DFT results

- LiLuO2 (space group Pmmn): PBE0 cell volume (Z = 2) 94.88 Å³
- C15 Laves phase CeIr₂: r2SCAN+D4 cell volume V (Z = 8) 432.2 Å³